{"formula": "TlLuO2", "sg": "R-3m, rhombohedral", "xc": "r²SCAN", "cell volume V (hexagonal axes, Z = 3) [Å³]": 194.8}
{"formula": "γ-titanium monohydride", "sg": "P42/mmc, tetragonal", "xc": "r²SCAN", "cell volume V (Z = 2) [Å³]": 39.56}
{"formula": "Li2AuP", "sg": "P63/mmc, hexagonal", "xc": "MACE-MPA-0 (machine-learned potential)", "cell volume V (8 atoms) [Å³]": 124.9}
{"formula": "Sn2SiGeO8", "sg": "Cmmm, orthorhombic", "xc": "r²SCAN", "cell volume V [Å³]": 246.0, "number of formula units Z": 2}
{"formula": "wurtzite lithium chloride", "xc": "PBE", "cell volume V (Z = 2) [Å³]": 84.84}
{"formula": "Ca3AlGe3", "sg": "Imm2, orthorhombic", "xc": "r²SCAN", "cell volume V (Z = 2) [Å³]": 338.0, "volume per atom [Å³]": 24.14}
{"formula": "Cu2ZnSiS4", "sg": "Pc", "xc": "r²SCAN", "cell volume V (Z = 2) [Å³]": 286.9, "volume per atom [Å³]": 17.93}
{"formula": "BaSrCl2Br2", "sg": "P4mm, tetragonal", "xc": "r²SCAN", "cell volume V [Å³]": 200.4, "number of formula units Z": 1}
{"formula": "Cd5S3Se2", "sg": "I-4m2, tetragonal", "xc": "Stillinger-Weber (force field)", "cell volume V (20 atoms) [Å³]": 518.9, "volume per atom [Å³]": 25.95}
{"formula": "Mg3ZnSnSiO8", "sg": "R3m, rhombohedral", "xc": "r²SCAN+D3(BJ)-ATM", "cell volume V (hexagonal axes) [Å³]": 435.5, "number of atoms in the cell": 42}
{"formula": "Nb2Mo3", "sg": "R-3m", "xc": "r²SCAN", "cell volume V (hexagonal axes) [Å³]": 247.5, "number of atoms in the cell": 15}
{"formula": "W2Ag", "sg": "Fmmm, orthorhombic", "xc": "r²SCAN-L", "cell volume V [Å³]": 198.9, "number of formula units Z": 4}
{"formula": "K3Al12O4N10", "sg": "I-42m, tetragonal", "xc": "r²SCAN+rVV10", "cell volume V [Å³]": 1668, "number of formula units Z": 4}
{"formula": "Sc6Ge", "sg": "Amm2", "xc": "r²SCAN", "cell volume V [Å³]": 329.6, "number of formula units Z": 2, "volume per atom [Å³]": 23.54}
{"formula": "Au2GaSn2", "sg": "Cmc21, orthorhombic", "xc": "PBEsol", "cell volume V [Å³]": 473.4, "number of formula units Z": 4, "volume per atom [Å³]": 23.67}
{"formula": "YNi2Al3", "sg": "P6/mmm, hexagonal", "xc": "HSE06", "cell volume V [Å³]": 94.32, "number of atoms in the cell": 6, "volume per atom [Å³]": 15.72}